First-principles data

TlAgSr2Br6 (space group #146) by r²SCAN with spin–orbit coupling => valence-band spin splitting Δ_v 10 meV, α (VB spin splitting) 0.14 eV Å, conduction-band spin splitting 0.00 meV, spin-splitting strength α in the conduction band 0.13 eV Å
La2O2S(0001)/Ta3N5(001) heterojunction by r²SCAN+rVV10 with HSE06 band edges => valence band step from the substrate to the film -0.90 eV, conduction band step from the substrate to the film 0.94 eV
Fr2AuOH (space group #11) by r²SCAN+rVV10 shifted to the HSE06 gap => n(0) 2.06, electronic contribution to the dielectric constant 4.25, refractive index at 589 nm 2.20, long-wavelength refractive-index anisotropy 0.036, optical anisotropy Δn (589 nm) 0.059, Abbe coefficient 8.9
Mg2Ga2Al3 (space group #12) by DFT-r2SCAN => atomic volume 18 A^3/atom